DFT results

1. Ca2MnRh2 (C2/c): r²SCAN energy above hull 0.0 meV/atom, cohesive energy 4.07 eV/atom, states at Fermi level 0.42 per eV per atom, unenhanced Sommerfeld coefficient 4.95 mJ/(mol K²), density 5.43 g/cm³
2. PdRh3Ni (Cm): PBEsol+DMFT electronic heat capacity coefficient γ 26.885 mJ/(mol K²)
3. PtPo (R-3m): r2SCAN+rVV10 energy above hull 0.0 meV/atom, cohesive energy 4.51 eV/atom, states at Fermi level 0.46 per eV per atom, unenhanced Sommerfeld coefficient 2.16 mJ/(mol K²), density 13.52 g/cm³, formation energy with spin-orbit coupling -0.140 eV/atom
4. SrGd2O4 (Pnma): r2SCAN, quasi-harmonic to first order, at constant pressure, with the electrons' part, if any heat capacity at constant pressure at 300 K by r2SCAN 152.6 J/(mol K)
5. InSbS4 (P2/m): r2SCAN+rVV10 vibrational entropy (50 K) 19.8 J/(mol K), vibrational entropy (100 K) 57.0 J/(mol K), vibrational entropy (200 K) 127.2 J/(mol K), vibrational entropy (298 K) 179.4 J/(mol K), vibrational entropy (600 K) 278.4 J/(mol K), vibrational entropy (1000 K) 354.0 J/(mol K)
6. Au4In3Sb (Pmm2): r²SCAN energy above hull 34 meV/atom, cohesive energy 3.12 eV/atom, states at Fermi level 0.32 per eV per atom, unenhanced Sommerfeld coefficient 6.16 mJ/(mol K²), density 12.08 g/cm³, formation energy with spin-orbit coupling -0.192 eV/atom
7. Be5Zr (P6/mmm): GGA-PBEsol lowest optical phonon at the zone centre (negative if imaginary) 268.7 cm⁻¹, mean linear thermal expansion coefficient at 300 K 8.592 10⁻⁶/K, mean Grüneisen parameter at 300 K 1.199, heat capacity at constant pressure at 300 K 104.34 J/(mol K), entropy at 298.15 K 79.02 J/(mol K)
8. Mn4CoGa (C2/m): PBEsol+DMFT electronic heat capacity coefficient γ 65.10 mJ/(mol K²)
9. Ni5GeP (P4/mmm): r²SCAN energy above hull 0.0 meV/atom, cohesive energy 4.76 eV/atom, states at Fermi level 0.59 per eV per atom, unenhanced Sommerfeld coefficient 9.73 mJ/(mol K²), density 8.36 g/cm³
10. SrNiRhAl5 (Imm2): r²SCAN energy above hull 26 meV/atom, cohesive energy 4.34 eV/atom, states at Fermi level 0.39 per eV per atom, unenhanced Sommerfeld coefficient 7.44 mJ/(mol K²), density 4.42 g/cm³
11. VMoTaO6 (P-42_1m): PBEsol+DMFT electronic heat capacity coefficient γ 8.190 mJ/(mol K²)
12. Sr11P10 (I4/mmm): r2SCAN+rVV10 energy above hull 67 meV/atom, cohesive energy 3.92 eV/atom, states at Fermi level 0.31 per eV per atom, unenhanced Sommerfeld coefficient 15.5 mJ/(mol K²), density 3.82 g/cm³
13. Ti2GaAl2 (P4/m): r²SCAN energy above hull 15 meV/atom, cohesive energy 4.36 eV/atom, states at Fermi level 0.55 per eV per atom, unenhanced Sommerfeld coefficient 6.45 mJ/(mol K²), density 4.63 g/cm³
14. VW6Mo (Cmmm): r²SCAN energy above hull 6 meV/atom, cohesive energy 7.32 eV/atom, states at Fermi level 0.40 per eV per atom, unenhanced Sommerfeld coefficient 7.52 mJ/(mol K²), density 16.69 g/cm³, formation energy with spin-orbit coupling -0.047 eV/atom
15. Ca3TiNb3N8 (R-3m): r²SCAN energy above hull 41 meV/atom, cohesive energy 5.94 eV/atom, states at Fermi level 0.17 per eV per atom, unenhanced Sommerfeld coefficient 5.9 mJ/(mol K²), density 4.95 g/cm³
16. MgMn2F6 (R-3): r2SCAN+U vibrational entropy (50 K) 18.0 J/(mol K), vibrational entropy (100 K) 60.3 J/(mol K), vibrational entropy (200 K) 149.4 J/(mol K), vibrational entropy (298 K) 220.5 J/(mol K), vibrational entropy (600 K) 364.5 J/(mol K), vibrational entropy (1000 K) 476.1 J/(mol K)
17. Ti3Ni5P4 (Pm): r²SCAN energy above hull 9 meV/atom, cohesive energy 5.21 eV/atom, states at Fermi level 0.46 per eV per atom, unenhanced Sommerfeld coefficient 13.0 mJ/(mol K²), density 6.47 g/cm³
18. Y6CoTe5 (C2/m): r2SCAN+rVV10 energy above hull 0.0 meV/atom, cohesive energy 5.01 eV/atom, states at Fermi level 0.21 per eV per atom, unenhanced Sommerfeld coefficient 5.9 mJ/(mol K²), density 5.95 g/cm³, formation energy with spin-orbit coupling -1.371 eV/atom
19. inverse perovskite Ti3InC: r2SCAN, harmonic, at constant volume harmonic heat capacity at 298 K by r2SCAN 104.5 J/(mol K)
20. Mg2Ga6Al (Amm2): r²SCAN energy above hull 145 meV/atom, cohesive energy 2.63 eV/atom, states at Fermi level 0.32 per eV per atom, unenhanced Sommerfeld coefficient 6.93 mJ/(mol K²), density 5.00 g/cm³
21. Ba2Au3InBi4 (P-4m2): r2SCAN+rVV10 energy above hull 83 meV/atom, cohesive energy 3.39 eV/atom, states at Fermi level 0.29 per eV per atom, unenhanced Sommerfeld coefficient 7.0 mJ/(mol K²), density 10.13 g/cm³, formation energy with spin-orbit coupling -0.496 eV/atom
22. ScHfNi2 (Fm-3m): r²SCAN energy above hull 54 meV/atom, cohesive energy 5.35 eV/atom, states at Fermi level 0.75 per eV per atom, unenhanced Sommerfeld coefficient 7.04 mJ/(mol K²), density 9.03 g/cm³, formation energy with spin-orbit coupling -0.435 eV/atom
23. NiRuIn2 (P4/mmm): r²SCAN energy above hull 104 meV/atom, cohesive energy 4.02 eV/atom, states at Fermi level 0.44 per eV per atom, unenhanced Sommerfeld coefficient 4.12 mJ/(mol K²), density 10.2 g/cm³
24. Hf2TiNi2 (Immm), (001) facet, slab thickness = 4.2 Å: PBEsol+DMFT electronic heat capacity coefficient γ 22.075 mJ/(mol K²)
25. cubic SrF2 (Fm-3m): PET-OMAD-S (machine-learned potential) mean linear thermal expansion coefficient at 300 K 18.76 10⁻⁶/K, mean Grüneisen parameter at 300 K 1.747, heat capacity at constant pressure at 300 K 70.14 J/(mol K), entropy at 298.15 K 82.71 J/(mol K) [experiment: linear thermal expansion coefficient = 18.4 10⁻⁶/K (293 K), Grüneisen parameter = 1.62 (fluorite, thermal expansion data), heat capacity = 69.9 J/(mol K) (295 K), standard entropy = 82.13 J/(mol K) (298 K)]
26. HfVMo (Imma): PBEsol+DMFT at 600 K with a fixed double counting magnetic ions' share of the states at the poorer edge of the gap by DMFT, taken as 0 if there is no gap or a wide band sets it 0.00 %, electronic heat capacity coefficient by DMFT 9.96 mJ/(mol K²)
27. Zn2SiO5 (Imm2): r²SCAN isochoric heat capacity (50 K) 25.6 J/(mol K), isochoric heat capacity (100 K) 63.2 J/(mol K), isochoric heat capacity (200 K) 111.2 J/(mol K), isochoric heat capacity (298 K) 140.0 J/(mol K), isochoric heat capacity (600 K) 178.4 J/(mol K), isochoric heat capacity (1000 K) 191.2 J/(mol K)
28. Ca2Ni15Zn2 (R-3m): r²SCAN energy above hull 18 meV/atom, cohesive energy 4.13 eV/atom, states at Fermi level 0.99 per eV per atom, unenhanced Sommerfeld coefficient 44.5 mJ/(mol K²), density 7.59 g/cm³
29. double perovskite NiMnIn2O6: r2SCAN+U isochoric heat capacity (50 K) 26 J/(mol K), isochoric heat capacity (100 K) 74 J/(mol K), isochoric heat capacity (200 K) 150 J/(mol K), isochoric heat capacity (298 K) 191 J/(mol K), isochoric heat capacity (600 K) 232 J/(mol K), isochoric heat capacity (1000 K) 243 J/(mol K)
30. InP (P4_2/mnm): GGA-PBEsol lowest optical phonon at the zone centre (negative if imaginary) 18.16 cm⁻¹, mean linear thermal expansion coefficient at 300 K 3.919 10⁻⁶/K, mean Grüneisen parameter at 300 K 0.505, heat capacity at constant pressure at 300 K 45.46 J/(mol K), entropy at 298.15 K 65.88 J/(mol K) [experiment: InP (F-43m): Grüneisen parameter = 0.6 (high-temperature value, thermal expansion), standard entropy = 59.8 J/(mol K) (298 K); InP (zincblende, F-43m): linear thermal expansion coefficient = 4.5 10⁻⁶/K (298 K), heat capacity = 45.2 J/(mol K) (300 K)]
31. Ca2Ni2Ag (Immm): r²SCAN energy above hull 76 meV/atom, cohesive energy 3.39 eV/atom, states at Fermi level 0.40 per eV per atom, unenhanced Sommerfeld coefficient 4.75 mJ/(mol K²), density 5.19 g/cm³
32. Ti3Pd4 (I4/mmm): r²SCAN energy above hull 22 meV/atom, cohesive energy 4.93 eV/atom, states at Fermi level 0.86 per eV per atom, unenhanced Sommerfeld coefficient 14.14 mJ/(mol K²), density 8.70 g/cm³